| Crystal | Symmetry | System | Theory | Remark | Result |
|---|---|---|---|---|---|
| orthorhombic La12Zn5In | Immm | - | r²SCAN | - | energy above hull 47 meV/atom; cohesive energy 3.40 eV/atom; states at Fermi level 1.01 per eV per atom; unenhanced Sommerfeld coefficient 43.0 mJ/(mol K²); density 6.23 g/cm³ |
| rhombohedral ordered Sr0.75Ca0.25Rh2 | R3m | - | r²SCAN | - | energy above hull 10 meV/atom; cohesive energy 4.56 eV/atom; states at Fermi level 0.75 per eV per atom; unenhanced Sommerfeld coefficient 5.28 mJ/(mol K²); density 8.37 g/cm³ |
| La10C4I15 | P-1 | - | r²SCAN+rVV10 | - | energy above hull 0.0 meV/atom; cohesive energy 4.76 eV/atom; states at Fermi level 0.19 per eV per atom; unenhanced Sommerfeld coefficient 12.8 mJ/(mol K²); density 5.38 g/cm³; formation energy with spin-orbit coupling -1.473 eV/atom |
| tetragonal Lu3NiRh2 | P4/mmm | - | r²SCAN | - | energy above hull 20 meV/atom; cohesive energy 5.56 eV/atom; states at Fermi level 0.45 per eV per atom; unenhanced Sommerfeld coefficient 6.42 mJ/(mol K²); density 11.99 g/cm³ |
| cubic Rh7Co | Fm-3m | - | PBEsol+DMFT | not the ground state | electronic heat capacity coefficient γ 42.944 mJ/(mol K²) |
| hexagonal Zr6PtBi2 | P-62m | - | r²SCAN, harmonic | - | ratio of the lowest phonon gap's upper edge to its lower (1 if there is no gap) by r2SCAN 1.1; zero-point energy by r2SCAN 25.1 meV per atom; vibrational entropy at 298 K by r2SCAN 340.2 J/(mol K) |
| orthorhombic Y4GeTe3 | Cmmm | - | r²SCAN+rVV10 | - | energy above hull 4 meV/atom; cohesive energy 5.16 eV/atom; states at Fermi level 0.37 per eV per atom; unenhanced Sommerfeld coefficient 6.96 mJ/(mol K²); density 5.97 g/cm³; formation energy with spin-orbit coupling -1.533 eV/atom |
| trigonal Sr3Mn2AlO9 | P-3m1 | - | r²SCAN+U | - | energy above hull 38 meV/atom; states at Fermi level 0.29 per eV per atom; unenhanced Sommerfeld coefficient 10.2 mJ/(mol K²); density 5.48 g/cm³ |
| orthorhombic BaCa2Ga | Cmcm | - | r²SCAN | - | energy above hull 12 meV/atom; cohesive energy 2.55 eV/atom; states at Fermi level 0.16 per eV per atom; unenhanced Sommerfeld coefficient 1.52 mJ/(mol K²); density 3.16 g/cm³ |
| tetragonal ordered Zr0.5Ti0.5N | P4/mmm | - | r²SCAN | - | energy above hull 87 meV/atom; cohesive energy 6.85 eV/atom; states at Fermi level 0.41 per eV per atom; unenhanced Sommerfeld coefficient 1.94 mJ/(mol K²); density 6.35 g/cm³ |
| cubic nickel monoaluminide (NiAl) | P213 | - | PBEsol+DMFT | - | electronic heat capacity coefficient γ 1.778 mJ/(mol K²) |
| orthorhombic ScZr5Ru6 | Cmmm | - | r²SCAN | - | energy above hull 0.0 meV/atom; cohesive energy 6.59 eV/atom; states at Fermi level 0.23 per eV per atom; unenhanced Sommerfeld coefficient 6.6 mJ/(mol K²); density 8.93 g/cm³ |
| CuV2Se6 | C2/m | - | PBEsol+DMFT | - | electronic heat capacity coefficient γ 13.851 mJ/(mol K²) |
| trigonal Sr2CaSe3 | P-3m1 | - | r²SCAN | - | lowest optical phonon at the zone centre (negative if imaginary) 79.95 cm⁻¹; mean linear thermal expansion coefficient at 300 K 13.95 10⁻⁶/K; thermal expansion coefficient across the c axis at 300 K 13.99 10⁻⁶/K; thermal expansion coefficient along the c axis at 300 K 13.86 10⁻⁶/K; mean Grüneisen parameter at 300 K 1.442; heat capacity at constant pressure at 300 K 147.24 J/(mol K) |
| TiSn3O8 | Immm | - | harmonic phonons in HSE06 (as a correction to r²SCAN's) | - | vibrational entropy at 298 K by HSE06 204 J/(mol K); harmonic heat capacity at 298 K by HSE06 221 J/(mol K); ratio of the lowest phonon gap's upper edge to its lower (1 if there is no gap) by HSE06 1; highest phonon at Γ without the LO shift by HSE06 786 cm⁻¹; most imaginary phonon (negative, or 0 if there is none) by HSE06 0 cm⁻¹; lowest optical phonon at Γ (negative if imaginary) by HSE06 110 cm⁻¹ |
| Sr2LaPd2 | P4/mbm | - | r²SCAN | - | energy above hull 93 meV/atom; cohesive energy 3.67 eV/atom; states at Fermi level 0.72 per eV per atom; unenhanced Sommerfeld coefficient 8.55 mJ/(mol K²); density 6.01 g/cm³ |
| tetragonal BaNi5InP2 | P4/mmm | - | r²SCAN | - | energy above hull 11 meV/atom; cohesive energy 4.42 eV/atom; states at Fermi level 0.59 per eV per atom; unenhanced Sommerfeld coefficient 12.60 mJ/(mol K²); density 7.08 g/cm³ |
| Ba2Sc2O5 | Pbam | - | first-order quasi-harmonic phonons in HSE06 (with r²SCAN's k-mesh correction) | - | Reuss bulk modulus at 300 K by HSE06 103.3 GPa; mean linear thermal expansion from 300 to 1000 K by HSE06 12.3 10⁻⁶/K; mean linear thermal expansion at 300 K by HSE06 11.2 10⁻⁶/K; mean Grüneisen parameter at 300 K by HSE06 1.61; heat capacity at constant pressure at 300 K by HSE06 189.9 J/(mol K); thermal pressure coefficient at 300 K by HSE06 3.55 MPa/K |
| cubic ordered Zr0.5Ti0.5Ni2 | F-43m | - | r²SCAN | - | energy above hull 94 meV/atom; cohesive energy 5.20 eV/atom; states at Fermi level 1.04 per eV per atom; unenhanced Sommerfeld coefficient 7.35 mJ/(mol K²); density 7.95 g/cm³ |
| orthorhombic HfMoW2Si4 | Pmmm | - | PBEsol+DMFT | - | electronic heat capacity coefficient γ 11.504 mJ/(mol K²) |
| orthorhombic ordered Mg0.75Cd0.25O | Cmmm | - | r²SCAN | - | isochoric heat capacity (50 K) 3.2 J/(mol K); isochoric heat capacity (100 K) 13.4 J/(mol K); isochoric heat capacity (200 K) 31.2 J/(mol K); isochoric heat capacity (298 K) 39.6 J/(mol K); isochoric heat capacity (600 K) 47.0 J/(mol K); isochoric heat capacity (1000 K) 48.8 J/(mol K) |
| AgNiGaAl | P4mm | - | PBEsol+DMFT | - | electronic heat capacity coefficient γ 2.636 mJ/(mol K²) |
| vanadium tetraphosphide (VP4) | - | (001)-cut slab, thickness ≈ 8 Å, As substituted for the outermost P | PBEsol+DMFT | - | electronic heat capacity coefficient γ 8.580 mJ/(mol K²) |
| D022-TiNi3 | - | - | PBEsol+DMFT | - | electronic heat capacity coefficient γ 8.244 mJ/(mol K²) |
| tetragonal BaAg2O2 | I41/amd | - | a learned potential, quasi-harmonic to first order, at constant pressure, without any electrons' part, on a structure that the potential relaxed and DFT didn't | - | heat capacity at constant pressure at 300 K by a learned potential 113.5 J/(mol K) |
| cubic TiTaFe2 | Fm-3m | - | r²SCAN | - | energy above hull 29 meV/atom; cohesive energy 5.63 eV/atom; states at Fermi level 0.51 per eV per atom; unenhanced Sommerfeld coefficient 4.76 mJ/(mol K²); density 10.29 g/cm³; formation energy with spin-orbit coupling -0.144 eV/atom |
| TaNbW | Fmm2 | - | r²SCAN | - | energy above hull 45 meV/atom; cohesive energy 7.48 eV/atom; states at Fermi level 0.93 per eV per atom; unenhanced Sommerfeld coefficient 6.60 mJ/(mol K²); density 14.73 g/cm³; formation energy with spin-orbit coupling -0.023 eV/atom |
| KTi7C26S14 | P3 | - | r²SCAN+rVV10, harmonic | - | ratio of the lowest phonon gap's upper edge to its lower (1 if there is no gap) by r2SCAN 1; zero-point energy by r2SCAN 113.7 meV per atom; vibrational entropy at 298 K by r2SCAN 720 J/(mol K) |
| orthorhombic Ba4FeTi2O10 | Cmce | - | r²SCAN+U | - | vibrational entropy (50 K) 37 J/(mol K); vibrational entropy (100 K) 121 J/(mol K); vibrational entropy (200 K) 275 J/(mol K); vibrational entropy (298 K) 400 J/(mol K); vibrational entropy (600 K) 663 J/(mol K); vibrational entropy (1000 K) 870 J/(mol K) |
| orthorhombic K2Ag2GeS4 | Fddd | - | r²SCAN | - | vibrational entropy (50 K) 64.8 J/(mol K); vibrational entropy (100 K) 146.7 J/(mol K); vibrational entropy (200 K) 266.4 J/(mol K); vibrational entropy (298 K) 346.5 J/(mol K); vibrational entropy (600 K) 497.7 J/(mol K); vibrational entropy (1000 K) 611.1 J/(mol K) |
| L12 NbIr3 | - | - | GGA-PBEsol | - | lowest optical phonon at the zone centre (negative if imaginary) 140.0 cm⁻¹; mean linear thermal expansion coefficient at 300 K 5.948 10⁻⁶/K; mean Grüneisen parameter at 300 K 2.288; heat capacity at constant pressure at 300 K 97.08 J/(mol K); entropy at 298.15 K 131.84 J/(mol K) |
| amorphous Si22Sb12Se39Te27 | - | - | r²SCAN+rVV10 | a learned potential made the glass | vibrational entropy at 300 K 4.88 k_B per atom; zero-point energy 31.1 meV/atom |